| Crystal | Symmetry | Method | Conventional cell volume (Z = 1) [Å³] |
|---|---|---|---|
| LiSnO3 | P4mm | PBEsol | 66.49 |